Simulation summary

When monoclinic YScNb2O8 (P2) is calculated with PBEsol (remark: doubtful), the volume of the unit cell is 138.9 Å³ and the number of atoms in the cell is 12.
When monoclinic AuSn2P3 (Cc) is calculated with r2SCAN, the volume of the conventional unit cell (Z = 4) is 584.6 Å³.
When AlNiCu4 (P4/mmm) is calculated with HSE06, the unit cell volume (6 atoms) is 72.37 Å³.
When cubic Nd2Zr2O7 (Fd-3m) is calculated with r2SCAN, the cell volume (Z = 8) is 1228 Å³.